First-principles data

1. La4Cu6MnS10 (P-1, No. 2), (1-13) surface, terminated by a half-occupied layer of S, with a half-occupied layer of S and La beneath: DFT (r2SCAN) theoretical gap at face 1.47 eV